We ran r2SCAN meta-GGA on tetragonal AlOsO4 (P-421m, #113) and found that its energy by which the lowest altermagnetic ordering is favored over its best non-AM competitor is -3.2 meV per magnetic atom.

When tetragonal VO (P42/mmc, #131) is calculated with r2SCAN+U, the energy by which the lowest altermagnetic ordering is favored over its best non-AM competitor is -91.7 meV per magnetic atom.

We ran r2SCAN meta-GGA on orthorhombic MnFeP (Pnma, #62) and found that its energy by which the lowest altermagnetic ordering is favored over its best non-AM competitor is -14.8 meV per magnetic atom.

We ran r2SCAN+U on monoclinic CuMnO2 (C2/c, #15) and found that its energy by which the lowest altermagnetic ordering is favored over its best non-AM competitor is -10.3 meV per magnetic atom.